DFT-r2SCAN predicts that Zn$_{2}$AuTi (space group F$\bar{4}$3m, No. 216) has a unit cell volume of 245.4 Å³ and a number of formula units Z of 4.
DFT-PBEsol predicts that Pb$_{2}$SbBr (space group R$\bar{3}$m, No. 166) has a unit cell volume (hexagonal axes, Z = 3) of 387.8 Å³.
r2SCAN+U gives V$_{7}$K$_{3}$O$_{16}$ (space group Cm, No. 8) a unit cell volume (Z = 2) of 971.9 Å³.
WC predicts that NiPtGe$_{2}$ (space group Pmn2$_{1}$, No. 31) has a unit cell volume of 119.7 Å³ and a number of atoms in the cell of 8.
DFT-PBEsol gives GaIn$_{6}$P$_{4}$As$_{3}$ (space group R3m, No. 160) a unit cell volume (hexagonal axes, Z = 3) of 1083 Å³ and a volume per atom of 25.79 Å³.
r2SCAN0 predicts that filled skutterudite EuRu4Sb12 has a unit cell volume (34 atoms) of 793.2 Å³.
DFT-r2SCAN predicts that Rh$_{3}$NiLa$_{4}$ (space group Pmm2, No. 25) has a unit cell volume (8 atoms) of 187.7 Å³ and a volume per atom of 23.46 Å³.
DFT-HSE06 predicts that CaTe (space group Pm-3m) has a unit cell volume (2 atoms) of 60.08 Å³ and a volume per atom of 30.04 Å³.
r2SCAN+U predicts that RhScNiO$_{5}$ (space group P2$_{1}$/c, No. 14) has a unit cell volume (32 atoms) of 351.4 Å³ and a volume per atom of 10.98 Å³.
DFT-PBE predicts that hexagonal ZnSe has a unit cell volume (Z = 2) of 94.49 Å³.
PET-OMAD-S (machine-learned potential) predicts that cubic TaKO$_{3}$ has a unit cell volume of 63.28 Å³ and a number of formula units Z of 1.
revPBE+D3(BJ) predicts that AlGa$_{6}$P$_{7}$ (space group R3m, No. 160) has a unit cell volume (hexagonal axes, Z = 3) of 835.4 Å³.
GAM predicts that Co$_{3}$ZrB (space group Pm$\bar{3}$m, No. 221) has a unit cell volume of 57.07 Å³ and a number of formula units Z of 1.
DFT-PBEsol predicts that rock-salt VN (space group Fm-3m) has a unit cell volume of 67.58 Å³ and a number of formula units Z of 4.
DFT (LDA) predicts that CdSnTe$_{2}$ (space group R3m, No. 160) has a unit cell volume (hexagonal axes, Z = 3) of 455.6 Å³.
PBE+D3 gives Al$_{4}$PAsSb$_{2}$ (space group Pm, No. 6) a unit cell volume of 204.7 Å³, a number of formula units Z of 1 and a volume per atom of 25.58 Å³.
DFT-PBE predicts that CsGaS2-mC16 (space group C2/c) has a unit cell volume (Z = 4) of 530.2 Å³.
SevenNet-0 (machine-learned potential) gives ZnCd$_{2}$MgSe$_{4}$ (space group R3m, No. 160) a unit cell volume (hexagonal axes) of 661.5 Å³ and a number of formula units Z of 3.
DFT-r2SCAN predicts that SnScIO$_{6}$ (space group P312, No. 149) has a unit cell volume of 111.0 Å³ and a number of atoms in the cell of 9.
DFT-r2SCAN predicts that Ni$_{3}$La$_{3}$Si$_{7}$ (space group Amm2, No. 38) has a unit cell volume of 456.3 Å³ and a number of atoms in the cell of 26.
DFT-PBE gives Ga$_{3}$PSb$_{2}$ (space group I$\bar{4}$m2, No. 119) a unit cell volume (12 atoms) of 323.3 Å³.
DFT-r2SCAN predicts that Ta$_{2}$La$_{2}$BaN$_{6}$ (space group I4/mmm, No. 139) has a unit cell volume (Z = 2) of 355.3 Å³.
DFT-r2SCAN gives GaPtBa (space group P2$_{1}$3, No. 198) a unit cell volume of 324.1 Å³, a number of atoms in the cell of 12 and a volume per atom of 27.01 Å³.
CHGNet 0.3.0 (machine-learned potential) predicts that V$_{2}$TiBaO$_{8}$ (space group P$\bar{3}$m1, No. 164) has a unit cell volume (12 atoms) of 197.8 Å³.
DFT-r2SCAN predicts that SiTe$_{2}$ (space group Pa$\bar{3}$, No. 205) has a unit cell volume of 314.4 Å³ and a number of formula units Z of 4.
DFT-r2SCAN gives ordered Hf$_{0.75}$Zr$_{0.25}$Sb$_{0.5}$As$_{0.5}$ (space group P$\bar{3}$m1, No. 164) a unit cell volume of 348.7 Å³, a number of atoms in the cell of 16 and a volume per atom of 21.79 Å³.
DFT-PBEsol gives Pt$_{3}$Pd$_{2}$Fe$_{4}$ (space group Fmm2, No. 42) a unit cell volume (Z = 4) of 487.5 Å³.
DFT-r2SCAN gives RuTa$_{2}$Ti (space group Immm, No. 71) a unit cell volume of 130.7 Å³, a number of formula units Z of 2 and a volume per atom of 16.34 Å³.
Stillinger-Weber (force field) gives ordered Hg$_{0.25}$Zn$_{0.75}$Se$_{0.5}$Te$_{0.5}$ (space group R3m, No. 160) a unit cell volume (hexagonal axes, 24 atoms) of 638.8 Å³.
r2SCAN+rVV10 predicts that CaEuBr4 (space group P2/m) has a unit cell volume of 202.6 Å³ and a number of atoms in the cell of 6.
vdW-DF3-opt2 gives MoB$_{2}$ (space group I4$_{1}$/amd, No. 141) a unit cell volume (Z = 4) of 104.7 Å³.
PET-OMat-S (machine-learned potential) gives MoCuRu3Ni3 (space group Pmm2) a unit cell volume of 102.7 Å³ and a number of formula units Z of 1.